Computed values

Y3CoCu2 (Pnma, no. 62) by r2SCAN => unit cell volume (24 atoms) 517.4 Å³
Ti (Im-3m, no. 229) by BLYP => unit cell volume 35.34 Å³, number of atoms in the cell 2, volume per atom 17.67 Å³
YZrB4 (Pmmm, no. 47) by PBEsol => unit cell volume (Z = 1) 65.42 Å³, volume per atom 10.90 Å³
RbZnBrCl2 (Pnma, no. 62) by r2SCAN => unit cell volume 608.0 Å³, number of atoms in the cell 20
Rh2As (Fm-3m, no. 225) by MS1 => unit cell volume (Z = 4) 182.5 Å³
La2FeRu2Ni (C2/m, no. 12) by optPBE-vdW => unit cell volume 219.9 Å³, number of formula units Z 2
ThCr2Si2-type BaPd2As2 (I4/mmm, no. 139) by r2SCAN => unit cell volume 213.9 Å³, number of atoms in the cell 10
SnGe3 (I-42d) by GFN1-xTB (tight binding) => unit cell volume 415.2 Å³, number of formula units Z 4, volume per atom 25.95 Å³
RbK2ScF6 (P2_1/c, no. 14) by r2SCAN => unit cell volume (Z = 2) 361.2 Å³
Ba4ZrTi3O12 (Im-3m, no. 229) by PET-MAD-S 1.6+D3(BJ) (machine-learned potential) => unit cell volume 525.1 Å³, number of formula units Z 2, volume per atom 13.13 Å³
CsSrInI6 (P312, no. 149) by rSCAN => unit cell volume (Z = 1) 483.6 Å³
B4PN3 (P-43m, no. 215) by PET-OMAD-S (machine-learned potential) => unit cell volume 58.53 Å³, number of atoms in the cell 8, volume per atom 7.317 Å³
wurtzite CdTe by AM05 => unit cell volume 138.2 Å³, number of formula units Z 2
Pb2Bi2O2S3 (C2/m, no. 12) by r²SCAN+rVV10 => unit cell volume 402.8 Å³, number of formula units Z 2
NiSnBi (R-3m, no. 166) by LDA => unit cell volume (hexagonal axes, 18 atoms) 393.1 Å³
TiAg2Ga (P6_3/mmc, no. 194) by PBEsol => unit cell volume 135.1 Å³, number of atoms in the cell 8
Cs2MgGe3Se8 (P2_12_12_1, no. 19) by PBE => unit cell volume (Z = 4) 1960 Å³
Ca3PbS4 (I4_132, no. 214) by r²SCAN+rVV10 => unit cell volume 1524 Å³, number of formula units Z 8
RbTlFeCrVO5(PO4) (C2/m, no. 12) by r2SCAN => unit cell volume 882.6 Å³, number of atoms in the cell 60
BaNi3Li2 (P6/mmm, no. 191) by r2SCAN => unit cell volume (Z = 1) 93.82 Å³
Cu2GeTe2S (Imm2, no. 44) by r2SCAN => unit cell volume 285.1 Å³, number of atoms in the cell 12
TlCrGe2Br8 (P-3, no. 147) by r²SCAN+U+rVV10 => unit cell volume (Z = 1) 348.8 Å³
AgZn2InS4 (Pmn2_1, no. 31) by HSE06 => unit cell volume (Z = 2) 356.0 Å³, volume per atom 22.25 Å³
Rh2CdIn3 (Fmmm, no. 69) by PBEsol => unit cell volume (Z = 4) 495.5 Å³